Compound & Space group & System & Theory & Tensile surface stress τ averaged over in-plane directions [N/m] \\
\hline
ZrAuZnSn & Pmmm, no. 47 & (111) surface plane, top layer ZrAuZnSn, then ZrAuZnSn & r2SCAN & 1.5 \\
Rb2WS4 & Pnma & (001) surface, ending in Rb over 2 S & r2SCAN+rVV10 & 0.1 \\
TeSe & I4/mmm & (112) surface, ending in TeSe over TeSe & r2SCAN+rVV10 & 0.3 \\
Ca$_4$MgRh & C2/c, no. 15 & (010) surface plane, top layer 2 Ca, then Mg & r2SCAN & -0.1 \\
La3CBi & Pnma & (100) surface, ending in La over La and C & r2SCAN+rVV10 & 0.7 \\
MoSb2O6 & P-1 & (100) surface, ending in Sb over O and O & r2SCAN & -0.2 \\
La$_3$Pd$_2$ZnIn$_3$ & P$\bar{6}$2m, no. 189 & (10$\bar{1}$0) surface plane, top layer La, then Pd & r2SCAN & 1.0 \\
HfRu$_3$Ga$_2$ & P$\bar{3}$m1, no. 164 & (10$\bar{1}$0) surface plane, top layer RuGa, then HfRu & r2SCAN & 1.6 \\